- hexagonal Y8Te (P-62m), Bi substitutional on Y (12-fold site), 1-in-24 replacement: DFT (LDA) electronic DOS in a window of about ±0.4 eV centered on the Fermi energy 1.252 states/eV per atom
- orthorhombic In2SiF6 (Fmmm), positive charge carriers (holes): r2SCAN+SOC maximum S²σ/τ at room temperature 7.1 ×10¹⁰ W/(m K² s), maximum S²σ/τ at 600 K 17 ×10¹⁰ W/(m K² s), maximum S²σ/τ at 900 K 28 ×10¹⁰ W/(m K² s)
- double perovskite Sr2MgUO6, Mg monovacancy: r2SCAN with HSE06 band edges (remark: further charges may be stable) unpaired electron number in the q = +4 state 0.00, unpaired electron number in the q = +2 state 0.00, unpaired electron number in the q = +1 state 1, unpaired electron number in the q = -1 state 1, unpaired electron number in the q = -2 state 0.00
- C12H16GaNO5W (P-1): r2SCAN+rVV10 zz component of the N electric-field-gradient tensor in its principal axis system -5.75 ×10²¹ V/m², nitrogen electric field gradient (EFG) asymmetry parameter 0.02, abs(CQ) for N 2.84 MHz, frequency of the uppermost N NQR line 2.14 MHz, zz component of the Ga electric-field-gradient tensor in its principal axis system -18.0 ×10²¹ V/m², gallium electric field gradient (EFG) asymmetry parameter 0.71
- rhombohedral Zr2Nb3Fe (R-3m): DFT-r2SCAN logarithmic derivative of the magnetic moment with respect to volume 2.15, bulk modulus 141 GPa
- tetragonal YSc2TlN(110) surface (P4/mmm): DFT-r2SCAN surface energy σ 1.5 J/m2
- hexagonal Ni3PdSb3 (P63mc): DFT-r2SCAN mean atomic volume 17 Å³ per atom
- hexagonal La3(TeO6)(BO3) (P63): DFT-r2SCAN average on-site IFC (La) 192 N/m, average on-site IFC (B) 625 N/m, average on-site IFC (Te) 727 N/m, average on-site IFC (O) 229 N/m
- tetragonal Cu3Au5 (P4/mmm): DFT-r2SCAN maximum ρλ over the transport axes 10.3 ×10⁻¹⁶ Ω m²
- trigonal Au3Ag7In2 (P3m1), neutral Au self-interstitial, 48-atom simulation cell: DFT-r2SCAN electronic DOS in a window of about ±0.4 eV centered on the Fermi energy 0.287 states/eV per atom
- rhombohedral Mn2MoN (R-3m): DFT (LDA) (remark: not the ground state) electronic DOS in a window of about ±0.2 eV centered on the Fermi energy 1.023 states/eV per atom, mean carrier speed at the Fermi energy 2.841 10⁵ m/s, degree of spin polarisation around EF 7.21 %, maximum local spin moment 1.227 Bohr magnetons
- monoclinic CaAsN (P21/m): DFT-r2SCAN zz component of the Ca electric-field-gradient tensor in its principal axis system 3.11 ×10²¹ V/m², calcium electric field gradient (EFG) asymmetry parameter 0.48, abs(CQ) for Ca 3.07 MHz, frequency of the uppermost Ca NQR line 0.642 MHz, zz component of the As electric-field-gradient tensor in its principal axis system -14.7 ×10²¹ V/m², arsenic electric field gradient (EFG) asymmetry parameter 0.38